formula, symmetry, system, functional, G-modulus [GPa], Young's modulus [GPa]
NiCs₂H₆Kr, "Fm-3m, no. 225", spin-unpolarized, r2SCAN+rVV10, 11, 27
intermetallic NbNiGa, "Cmcm, no. 63", -, r2SCAN meta-GGA, 101, 258
PtRh2O5, C2/c, -, r2SCAN meta-GGA, 85, 226
cesium strontium hydride (Cs₂SrH₄), "I4/mmm, no. 139", -, r2SCAN+rVV10, 9.8, 24.5